| Compound | Symmetry | Method | Result |
|---|---|---|---|
| MnCo$_2$B (manganese cobalt boride) | Pnma | r2SCAN meta-GGA | largest site-resolved magnetic moment 3.04 μB; saturation magnetic polarisation J$_s$ 1.76 T; absolute DOS spin polarization at E$_F$ 42 %; ferromagnetic stabilization energy relative to the lowest competing magnetic order 115 meV per magnetic atom |
| Sr$_2$MnRuO$_6$ (strontium manganese ruthenium oxide) | I4/mmm | r2SCAN meta-GGA | ΔE$_f$ -2.32 eV/atom |